DFT results

rocksalt sodium fluoride (-3% [110] uniaxial strain) was studied in r²SCAN+D4, where its hole effective mass (harmonic mean over directions) equals 2.333 mₑ, its total energy per atom referenced to zero strain equals 3.181 meV per atom and its σ_uniaxial (tensile > 0) equals -2.577 GPa. Within PBE+D3(BJ), wurtzite aluminium nitride (No. 186) ((10-10)-plane biaxial strain: -0.5%) is found to have a hole effective mass (harmonic mean over directions) of 0.668 mₑ, a total energy per atom referenced to zero strain of 0.634 meV per atom and an average in-plane stress (σ_xx + σ_yy)/2 (tensile > 0) of -2.010 GPa. RbAuTe (Pmma) was studied in DFT (PBEsol) (remark: doubtful), where its hole effective mass (harmonic mean over directions) equals 0.291 mₑ. KYO2 (R-3m) was studied in DFT (r2SCAN), where its hole effective mass (harmonic mean over directions) equals 1.120 mₑ.